First-principles data

the Boltzmann equation for a metal (r²SCAN, scaled by Ziman's formula, with PBEsol's spin-orbit correction) gives tetragonal IrTa8 in I4/mmm a phonon-limited resistivity at 77 K by Ziman's formula in r2SCAN, with any correction for spin-orbit coupling of 5.14 μΩ cm.

the Boltzmann equation for a metal (r²SCAN, scaled by Ziman's formula, with PBEsol's spin-orbit correction) gives tetragonal As2HfSc in P4/mmm (spin-orbit: if heavy) a phonon-limited resistivity at 77 K by Ziman's formula in r2SCAN, with any correction for spin-orbit coupling of 3.74 μΩ cm.

the Boltzmann equation for a metal (r²SCAN, scaled by Ziman's formula, with PBEsol's spin-orbit correction) gives orthorhombic Bi2TeY3 in Immm a phonon-limited resistivity at 77 K by Ziman's formula in r2SCAN, with any correction for spin-orbit coupling of 4.78 μΩ cm.

the Boltzmann equation for a metal (r²SCAN, scaled by Ziman's formula, with PBEsol's spin-orbit correction) gives tetragonal H4ThY in P4/mmm (spin-orbit: if heavy) a phonon-limited resistivity at 77 K by Ziman's formula in r2SCAN, with any correction for spin-orbit coupling of 2.00 μΩ cm.